Q: What does r2SCAN+rVV10 give for Pb(SeH)I (#186)?
A: The unit cell volume is 246.5 Å³ and the number of formula units Z is 2.

Q: What does vdW-DF give for Cd2SeTe (R-3m)?
A: The unit cell volume (hexagonal axes, 12 atoms) is 337.1 Å³.

Q: What does PBE+U give for NaCuO (#123)?
A: The unit cell volume is 43.95 Å³ and the number of formula units Z is 1.

Task: estimate the r2SCAN+rVV10 result for KVOBr2 (#123).
Answer: unit cell volume 107.2 Å³ and number of atoms in the cell 5

Task: estimate the AM05 result for A15 V3Sb (Pm-3n).
Answer: unit cell volume 116.9 Å³ and number of formula units Z 2

Task: estimate the DFT (LDA) result for TiNiAl2 (#63).
Answer: unit cell volume (16 atoms) 221.7 Å³

Q: What does DFT-r2SCAN give for Ce2ThS3 (#164)?
A: The unit cell volume is 143.9 Å³ and the number of atoms in the cell is 6.

Task: estimate the r2SCAN+SOC result for ScYPtGa (#38).
Answer: unit cell volume 168.3 Å³ and number of atoms in the cell 8

Task: estimate the r2SCAN+rVV10 result for Cu2CoSe3 (#5).
Answer: unit cell volume (Z = 22) 2310 Å³

Task: estimate the DFT-PBEsol result for Ga7AlAs8 (#156).
Answer: unit cell volume 363.6 Å³ and number of formula units Z 1

Task: estimate the DFT-r2SCAN result for CaNi6P4 (#187).
Answer: unit cell volume 133.7 Å³ and number of atoms in the cell 11

Task: estimate the DFT-r2SCAN result for K3H5P4O14 (#15).
Answer: unit cell volume (104 atoms) 1308 Å³ and volume per atom 12.58 Å³

Q: What does r2SCAN+rVV10 give for LiMn2AsTe (#129)?
A: The unit cell volume (Z = 2) is 221.5 Å³.

Q: What does RPBE give for Rb (#229)?
A: The unit cell volume (2 atoms) is 201.1 Å³ and the volume per atom is 100.5 Å³.

Task: estimate the DFT-HSE06 result for RbVMoCl6 (#156).
Answer: unit cell volume (Z = 1) 275.7 Å³ and volume per atom 30.63 Å³

Q: What does DFT-r2SCAN give for VOF (#62)?
A: The unit cell volume (Z = 4) is 141.5 Å³ and the volume per atom is 11.79 Å³.

Task: estimate the DFT-r2SCAN result for Sr3InRhO6 (#167).
Answer: unit cell volume (hexagonal axes, 66 atoms) 918.1 Å³ and volume per atom 13.91 Å³

Q: What does DFT (LDA) give for Zr2TiVSi4 (#25)?
A: The unit cell volume is 124.4 Å³, the number of formula units Z is 1 and the volume per atom is 15.55 Å³.

Task: estimate the DFT-r2SCAN result for Ba2Mn2CuP3 (#194).
Answer: unit cell volume (16 atoms) 368.8 Å³

Q: What does DFT-r2SCAN give for CoAuSn8 (#21)?
A: The unit cell volume (20 atoms) is 473.9 Å³ and the volume per atom is 23.69 Å³.

Task: estimate the DFT-PBEsol result for Cs8NaAu6 (#148).
Answer: unit cell volume (hexagonal axes, 45 atoms) 1856 Å³

Task: estimate the r2SCAN+rVV10 result for SnS3 (#113).
Answer: unit cell volume 169.1 Å³ and number of formula units Z 2

Q: What does DFT-PBE give for RbAu3S2 (C2/m)?
A: The unit cell volume (Z = 4) is 714.8 Å³ and the volume per atom is 29.78 Å³.

Task: estimate the PET-OMat-S (machine-learned potential) result for As6WO12 (#148).
Answer: unit cell volume (hexagonal axes, 57 atoms) 1014 Å³